formula	space group	case	theory	remark	result
cubic RuPdP	#216	-	PET-OMat-S (machine-learned potential)	-	longitudinal speed of sound in a polycrystal 5.873 km/s; transverse speed of sound in a polycrystal 2.974 km/s; elastic Debye temperature 406.2 K
triclinic Ho₂(C₂O₄)(HPO₃)₂·4H₂O	#2	-	r2SCAN	4f levels left out	energy above hull 113 meV/atom; density 3.52 g/cm³
BaSi2	P4332	+2% biaxial strain in the (111) plane	HSE06	-	lowest optical phonon at the zone centre (negative if imaginary) 52.44 cm⁻¹
monoclinic Ti₅Se₃S	#8	-	r2SCAN	-	formation energy -1.2 eV per atom
tetragonal ZrAg₂Au	#119	-	r2SCAN	-	states at the Fermi level per eV per atom of its element (Zr 4d) 1.61; states at the Fermi level per eV per atom of its element (Ag 4d) 0.075; states at the Fermi level per eV per atom of its element (Au 5d) 0.099
tetragonal Ca₃Sn₂N₂	#139	-	r2SCAN	metallic, and in good metals electrons carry most of the heat	bulk over shear modulus 1.42; longitudinal sound speed 5.32 km/s; transverse sound speed 3.21 km/s; mean sound speed 3.55 km/s; Debye temperature 389 K; minimum lattice thermal conductivity 0.89 W/(m K)
NbP6O12	R-3	+2.4% biaxial strain in the (0001) plane, other dimensions held	r2SCAN+D3(BJ)	-	density of states within about 0.4 eV of the Fermi level 0.289 states/eV per atom; energy relative to the unstrained cell 0.943 meV/atom; mean in-plane stress, positive in tension 0.780 GPa
orthorhombic Na₅NiO₄	#61	temperature: 300	r2SCAN+U	-	share of the heat-carrying phonons' scattering that is by four-phonon collisions at 300 K by the Boltzmann equation in r2SCAN+U 8.0 %; free path beyond which half of the heat is carried at 300 K by the Boltzmann equation in r2SCAN+U 18.9 nm
Na2MoF5	C2/c	-	r2SCAN+U	-	magnetisation 0.31 T
tetragonal Y₂Pd₃GaSn₄	#115	-	r2SCAN	-	formation energy -0.7 eV per atom
brandtite (Ca₂Mn(AsO₄)₂·2H₂O)	-	-	r2SCAN+U	-	elastic constant (C44) 28.4 GPa; elastic constant (C55) 51.5 GPa; elastic constant (C66) 37.3 GPa; elastic constant (C15) 5.8 GPa; elastic constant (C25) 7.4 GPa; elastic constant (C35) -4.5 GPa
CuGa3As2Te2	P-4m2	-	HSE06+D3	-	bulk modulus in HSE06 70 GPa; shear modulus in HSE06 36 GPa; Young's modulus in HSE06 93 GPa; mean sound speed 2.773 km/s; shear modulus of the softest plane and direction 24.6 GPa
hexagonal Fr₃OI	#194	-	HSE06	doubtful	hole mass (harmonic mean over directions) 4.436 m_e
CsScThSe5	Cmcm	-	r2SCAN+rVV10	-	electrons per atom (filled shells, Se 4p) 4.6; band centre from the valence band top (filled shells, Se 4p) -2.15 eV
La6AgBi5	C2/m	(131) surface	r2SCAN	-	work function 3.3 eV
alpha-cristobalite SiO₂	-	neutral O vacancy defect (Vac_O), 24-site supercell	r2SCAN	-	mean outward shift of the defect site's first shell of neighbours -0.288 Å; largest shift of a host atom 0.899 Å
orthorhombic Sr₂ZnP₂	#36	interstitial P (Pᵢ)	r2SCAN+rVV10 with HSE06 band edges	further charges may be stable	zero phonon line (electron capture at charge +1) 0.77 eV; relaxation energy (electron capture at charge +1) 0.71 eV; mean phonon energy (electron capture at charge +1) 17 meV; lower bound on the Huang Rhys factor (electron capture at charge +1) 41.7; classical barrier to nonradiative capture (electron capture at charge +1) 0.00 eV
cubic TiNbVMo	#216	-	r2SCAN	-	permittivity at 633 nm (ε1) 1.9; permittivity at 633 nm (ε2) 20
orthorhombic LaY₂Mg₂	#63	-	r2SCAN	-	density 4.00 g/cm³; energy above competing phases 26 meV/atom; cohesive energy 3.19 eV/atom
orthorhombic Zn₂VN₃	#36	-	r2SCAN	-	gap slope with pressure -1.5 meV/GPa; computed gap slope with log volume 0.26 eV; computed least direct gap slope with log volume 0.31 eV; hydrostatic bulk modulus 171 GPa
orthorhombic Ba₂SrPt	#52	-	r2SCAN	-	mean Bader charge (Ba) 0.81 e; mean Bader charge (Sr) 0.57 e; mean Bader charge (Pt) -2.20 e
cubic MgSc₂S₄	#227	Mg vacancy defect (Vac_Mg), defect formation energy minimized over growth conditions	r2SCAN with HSE06 band edges	-	formation energy with Fermi level at valence band top (charge +3) 0.64 eV; formation energy with Fermi level at valence band top (charge +2) 0.81 eV; formation energy with Fermi level at valence band top (charge -2) 3.75 eV
triclinic Ag₂Cu₂O₂(SeO₃)	#2	-	r2SCAN+rVV10	-	formation energy -0.6 eV per atom
antiperovskite Nd₃InC(110) surface	-	-	r2SCAN	-	surface energy 1.1 J/m²